First-principles data

| Crystal | Symmetry | Functional | Remark | Result |
|---|---|---|---|---|
| CaTi2O4-type magnesium chromite | - | r2SCAN+U | - | electric field gradient V_zz at Mg 2.33 ×10²¹ V/m²; η_Q(Mg) 0.31; absolute value of the nuclear quadrupole coupling constant of magnesium 11.2 MHz; maximum magnesium nuclear quadrupole resonance (NQR) frequency 3.30 MHz; electric field gradient V_zz at Cr -3.57 ×10²¹ V/m²; η_Q(Cr) 0.09 |
| tungsten-calcium amorphous alloy (78 at.% W and 22 at.% Ca) | - | r2SCAN meta-GGA | a learned potential made the glass; the alloy has partly unmixed | ρ_KG(300 K) 182 uOhm cm |
| iron(II) ultraphosphate | P21/c | r2SCAN+U shifted to the HSE06 gap | - | optical absorption edge at 1 μm⁻¹ (direct transitions only) 6.40 eV; theoretical optical absorption onset relative to E_g 2.45 eV; optical absorption edge at 10 μm⁻¹ (direct transitions only) 7.59 eV; 589 nm absorption coefficient due to k-conserving transitions 0.00 per μm; ideal solar cell efficiency for a 0.5 μm thick absorber with direct absorption only 0.0 % |
| Ca2PF | Pmmn | HSE06 hybrid DFT | - | theoretical smallest direct gap 1.91 eV; theoretical fundamental gap including spin–orbit effects 1.89 eV |